r2SCAN meta-GGA predicts that Ba3Pt2Zn4 (space group C2/m) has a Re(ε) at 633 nm of -6.7 and an ε″(633 nm) of 12.

r2SCAN meta-GGA gives La2RhGe3 (space group Pmm2) a Re(ε) at 633 nm of 2.7 and an ε″(633 nm) of 20.